First-principles data

BaZn2Ge4 (space group I4/mmm) was studied in PBE, where its cell volume equals 348.7 Å³ and its number of formula units Z equals 2.
Within r2SCAN, MgZnAlO2(BO3) (space group Pbam) is found to have a cell volume (Z = 4) of 325.4 Å³.
YZnSbS (space group R-3m) was studied in r²SCAN+D3(BJ), where its cell volume (hexagonal axes, 24 atoms) equals 579.5 Å³.
AlLaF$_6$ (space group #225) was studied in PBEsol, where its cell volume (32 atoms) equals 564.5 Å³.
CdAuNaSiS₂Se₂ (space group P1) was studied in r²SCAN+D3(BJ), where its cell volume (Z = 1) equals 189.6 Å³.
Within r2SCAN, alpha-Pd$_3$Nb is found to have a cell volume (8 atoms) of 122.1 Å³.
Pb2CaNSb (space group P4/mmm) was studied in BEEF-vdW, where its cell volume equals 129.8 Å³ and its number of atoms in the cell equals 5.
Si3CSn2 (space group Imm2) was studied in PBEsol, where its cell volume (12 atoms) equals 241.2 Å³.